Calculated properties

[SCAN] RhPbS (P21/c, #14): volume per atom = 19.6 Å³/atom
[r2SCAN meta-GGA] potassium dinitramide (P21/c, #14): K 3p orbital occupancy per atom = 6.0, mean energy of the filled potassium 3p states measured from the valence band edge = -10.80 eV, N 2p orbital occupancy per atom = 2.2, mean energy of the filled nitrogen 2p states measured from the valence band edge = -5.00 eV, O 2p orbital occupancy per atom = 4.4, mean energy of the filled oxygen 2p states measured from the valence band edge = -2.72 eV
[r2SCAN with HSE06 band edges] MoSi2 on CdS(0001) (remark: this method failed a lab check: a barrier's change between two contacts on one III–V crystal; this method failed a lab check: a barrier's change between two nitrides or other such compounds on Si or Ge): electron injection barrier = -0.33 eV, hole injection barrier = 2.49 eV
[r2SCAN meta-GGA] AgIn2Ga9 (P4/mmm, #123): R(450 nm) = 87 %, R(550 nm) = 88 %, R(633 nm) = 88 %, R(650 nm) = 88 %
[r2SCAN + spin-orbit coupling] In2ThBr6 (C2/c, #15), p-type carriers: absolute Seebeck coefficient S(T = 900 K) at doping level N = 1e+18 cm⁻³ = 770 uV/K, absolute Seebeck coefficient S(T = 900 K) at doping level N = 1e+19 cm⁻³ = 571 uV/K, absolute Seebeck coefficient S(T = 900 K) at doping level N = 1e+20 cm⁻³ = 373 uV/K, absolute Seebeck coefficient S(T = 900 K) at doping level N = 1e+21 cm⁻³ = 175 uV/K
[r2SCAN+rVV10 with HSE06 band edges] Hf3Te2(001) on FeS2(100) (remark: this method failed a lab check: a barrier's change between two metals on one substrate): electron injection barrier = 0.205 eV, hole injection barrier = 2.03 eV
[r2SCAN + spin-orbit coupling] CoNiPd3 (P21/m, #11): m_orb(Co) for M ∥ b = 0.082 Bohr magnetons, m_orb(Ni) for M ∥ b = 0.068 Bohr magnetons
[r2SCAN+rVV10] PbBi6Te10 (R-3m, #166): C11 = 70.9 GPa, C12 = 18.8 GPa, C13 = 19.9 GPa, C33 = 34.6 GPa, C44 = 22.1 GPa, C14 = -11.5 GPa